Q: What does anisotropic Eliashberg theory in r2SCAN give for Hf2Zr3Ir3 (P6_3/mcm, No. 193)?
A: The superconducting transition temperature from anisotropic Eliashberg theory with the r2SCAN functional is 3.5 K.

Q: What does anisotropic Eliashberg theory in r2SCAN give for Pm3Pd20P6 (Fm-3m, No. 225)?
A: The superconducting transition temperature from anisotropic Eliashberg theory with the r2SCAN functional is 1.3 K.